According to revTPSS, titanic chloride [P21/c, no. 14] (remark: it relaxed far from the starting structure) has an E_form of -1.61 eV per atom.
At the GGA-PBEsol level, NbNi2 [Fd-3m, no. 227] shows a DOS within ~0.4 eV of EF of 1.422 states/eV per atom.
At the HSE06 hybrid DFT level, LaCCl [C2/m, no. 12] shows a calculated band-gap energy of 0.00 eV.
According to r2SCAN meta-GGA, CaScIn2 [Fm-3m, no. 225] has a bare conduction-electron plasma energy Ep of 4.71 eV, a position of the lowest plasmon resonance of 11.90 eV, a solar absorptance of an opaque sample of 43 %, a luminous transmittance of a 10 nm thick film of 19 % and an avg. Im ε_inter for λ from 800 to 2500 nm of 20.
According to GGA-PBEsol, Y2FeZnC [P4/mmm, no. 123] has a DOS within ~0.4 eV of EF of 0.486 states/eV per atom.
At the r2SCAN meta-GGA level, Cu3Au8Al2 [Cmmm] shows a calculated band-gap energy of 0.00 eV.
At the r2SCAN meta-GGA level, Hf3ZnO [Cmcm, no. 63] shows an interband contribution to ε2 at 3 eV of 13 and an interband contribution to ε2 at 5 eV of 6.2.
According to r2SCAN+U, Rb5UO5 [C2/m, no. 12] has a Bader partial charge averaged over Rb sites of 0.67 e, a Bader partial charge averaged over U sites of 2.92 e and a Bader partial charge averaged over O sites of -1.26 e.